Computed values

ScLaGe3 (P63/mmc)
functional: r2SCAN
spin polarisation P(E_F): -18 %